First-principles data

Crystal & Space group & Case & Method & Thermopower S with 1e+18 carriers/cm³ at 900 K [uV/K] & Thermopower S with 1e+19 carriers/cm³ at 900 K [uV/K] & Thermopower S with 1e+20 carriers/cm³ at 900 K [uV/K] & Thermopower S with 1e+21 carriers/cm³ at 900 K [uV/K] \\
\hline
zinc indium telluride (ZnIn$_{2}$Te$_{4}$) & I$\bar{4}$ & electrons as charge carriers & HSE06+SOC & -572 & -382 & -227 & -111 \\